Computed values

| Formula | Symmetry | Method | Remark | Result |
|---|---|---|---|---|
| N3 Na1 Si2 | Cmc2_1 | r²SCAN+rVV10 | - | cell volume V 251.8 Å³; number of formula units Z 4 |
| Zr2VNi3 | R-3m | PET-OMat-S (machine-learned potential) | - | unit-cell volume (hexagonal axes, 18 atoms) 263.0 Å³ |
| Ag1 Cs1 Po1 | P4/nmm | PET-MAD-S 1.6 (machine-learned potential) | - | unit cell volume (6 atoms) 228.0 Å³ |
| ZrTiSi | P4/nmm | HISS | - | cell volume V 104.5 Å³; number of atoms in the cell 6 |
| Ca2 La1 O6 Ta1 | C2/m | DFT (r2SCAN) | - | unit cell volume 285.8 Å³; number of atoms in the cell 20 |
| TiNb2Sn | P42/mmc | hybrid DFT (HSE06) | - | volume of the conventional unit cell 145.6 Å³; number of formula units Z 2; volume per atom 18.20 Å³ |
| Nb1 Ni5 | P-1 | PET-OMat-S (machine-learned potential) | - | cell volume V (6 atoms) 71.17 Å³; volume per atom 11.86 Å³ |
| Ge1 Mn3 O5 | C222 | r²SCAN+U | - | conventional cell volume (36 atoms) 500.0 Å³ |
| Ga7 La2 Pd1 | P4mm | DFT (r2SCAN) | - | unit-cell volume (Z = 1) 201.5 Å³; volume per atom 20.15 Å³ |
| Ni1 Si3 Ta2 | Fmmm | DFT-PBEsol | - | conventional cell volume 673.5 Å³; number of formula units Z 8 |
| C1 Si1 Ti3 | Pm-3m | PET-OMat-S (machine-learned potential) | - | unit cell volume (5 atoms) 70.24 Å³ |
| LaAsO4 | I41/a | DFT-PBEsol | - | cell volume 315.1 Å³; number of formula units Z 4 |
| MoB2O6 | P1 | DFT (r2SCAN) | - | unit cell volume 111.0 Å³; number of formula units Z 1 |
| CrCdO6I | P312 | hybrid DFT (HSE06) | not the ground state | volume of the conventional unit cell (Z = 1) 109.4 Å³ |
| GaBr3 (gallium tribromide) | P2_1/c | r²SCAN+D4 | - | volume of the unit cell 522.4 Å³; number of formula units Z 4 |
| Br6 K2 Si1 | I4/m | PET-OMat-S+D3(BJ) (machine-learned potential) | - | unit-cell volume 533.8 Å³; number of formula units Z 2; volume per atom 29.65 Å³ |